First-principles data

Task: estimate the DFT-LDA result for GeC (No. 187).
Answer: conventional cell volume (4 atoms) 59.79 Å³ and volume per atom 14.95 Å³